Calculated properties

r2SCAN+rVV10 run on AgAu₂SI (P4/nmm, no. 129) finished: volume of the conventional unit cell (Z = 2) = 231.1 Å³
SevenNet-0 (machine-learned potential) run on MgCd₄O₅ (Cm, no. 8) finished: cell volume = 320.0 Å³, number of formula units Z = 2, volume per atom = 16.00 Å³